Zr6MnRu3Al2O2 (P4mm); DFT (r2SCAN) (remark: the magnetic order is undecided); net magnetic moment: 2.97 μB per formula unit
FeB3O6 (R-3c); r2SCAN+U; net magnetic moment: 0.00 μB per formula unit
TcSn16Zr7O48 (P-31m); DFT (r2SCAN) (remark: the magnetic order is undecided); net magnetic moment: 3.00 μB per formula unit
Li4RhO4 (I4/m); PBEsol+SOC (remark: another spin order may be lower); net magnetic moment: 2.96 μB per formula unit
nickel(II) chromate (Cmcm); PBEsol+U (remark: other calculations of this phase find no net moment); net magnetic moment: 2.00 μB per formula unit
beta-Al2Ca3N4; DFT (r2SCAN); net magnetic moment: 0.00 μB per formula unit
Na2Ti2As2O (I4/mmm); LAK (remark: in its own antiferromagnetic order); net magnetic moment: 0.00 μB per formula unit
Sn3Fe2Mn (Cmmm); AM05; net magnetic moment: 6.19 μB per formula unit
NiFeBaP2 (F222); hybrid DFT (HSE06) (remark: doubtful: the cell isn't fully relaxed; another spin order may be lower); net magnetic moment: 0.98 μB per formula unit
Mo2Ni3N4 (R-3m); DFT (r2SCAN) (remark: the magnetic order is undecided); net magnetic moment: 1.22 μB per formula unit
Co2RuScC (P4/mmm); WC (remark: other calculations of this phase find no net moment); net magnetic moment: 0.93 μB per formula unit
La6TeO12 (R-3); DFT (r2SCAN); net magnetic moment: 0.00 μB per formula unit